Computed values

silver mercury gallium selenide AgHg2GaSe4 in I-42m by TPSSh → cell volume V 442.4 Å³, number of atoms in the cell 16, volume per atom 27.65 Å³
Ni3Pd2CuSn2 in Pm by r2SCAN → volume of the unit cell (Z = 1) 112.2 Å³, volume per atom 14.02 Å³
zinc-blende GaN in F-43m by PET-OMat-S (machine-learned potential) → conventional cell volume 94.05 Å³, number of formula units Z 4, volume per atom 11.76 Å³
GaInNAs in Pmn21 by HISS → cell volume V 146.2 Å³, number of atoms in the cell 8, volume per atom 18.28 Å³
HRhS2 in Pmn21 by PET-MAD-S 1.6+D3(BJ) (machine-learned potential) → cell volume V 126.0 Å³, number of atoms in the cell 8, volume per atom 15.76 Å³
face-centered cubic aluminium by AM05 → conventional cell volume (4 atoms) 64.32 Å³, volume per atom 16.08 Å³
Fe5Ge3O12 in P1 by r²SCAN+U → unit cell volume 202.0 Å³, number of formula units Z 1
B2 CuY by r2SCAN → cell volume V (Z = 1) 41.58 Å³, volume per atom 20.79 Å³
Ta-Nb-Mo compound Ta2NbMo3 in P4/mmm by r2SCAN → cell volume V 99.79 Å³, number of formula units Z 1, volume per atom 16.63 Å³
InCuO in Cmme by PBEsol (remark: doubtful) → unit cell volume 200.1 Å³, number of atoms in the cell 12, volume per atom 16.67 Å³
gadolinium iridium telluride Gd4IrTe3 in R-3m by r²SCAN+rVV10 → unit cell volume (hexagonal axes) 683.5 Å³, number of formula units Z 3
SrMnTc2O6 in Pc by r²SCAN+U → unit-cell volume (20 atoms) 234.6 Å³
zirconium gallium telluride Zr6GaTe2 in P-62m by PBEsol → unit cell volume (9 atoms) 191.1 Å³
thallium indium sulfide TlInS in P3m1 by SCAN+rVV10 → cell volume V 81.53 Å³, number of formula units Z 1
Rb2MnTaS4 in P4222 by r²SCAN+rVV10 → unit cell volume (Z = 2) 433.9 Å³, volume per atom 27.12 Å³
Al2Mg2Se3Te2 in P-3m1 by rev-vdW-DF2 → conventional cell volume (Z = 1) 235.9 Å³
Na-Mg-Pd-Pt compound NaMg2Pd2Pt in P4/mmm by r2SCAN → unit cell volume (Z = 2) 197.5 Å³, volume per atom 16.46 Å³
LaSn2NbO6 in P4/mmm by r2SCAN → unit cell volume (Z = 1) 161.4 Å³, volume per atom 16.14 Å³
AlYAu2 in Fm-3m by OFR2 → volume of the conventional unit cell (16 atoms) 306.6 Å³
Pb2Sn2SSe3 in P3m1 by PBEsol → conventional cell volume 264.8 Å³, number of formula units Z 1
HgNa2Br2Cl2 in Cmmm by r2SCAN → unit cell volume (Z = 2) 377.1 Å³, volume per atom 26.94 Å³
copper germanium sulphide in Cmc21 by PET-MAD-S 1.6 (machine-learned potential) → unit cell volume 439.2 Å³, number of atoms in the cell 24
magnesium zirconium nitride MgZrN2 in R-3m by PBE → volume of the conventional unit cell (hexagonal axes) 139.1 Å³, number of atoms in the cell 12
cesium barium bromide Cs6BaBr8 in R-3 by r²SCAN+rVV10 → cell volume V (hexagonal axes, 45 atoms) 2003 Å³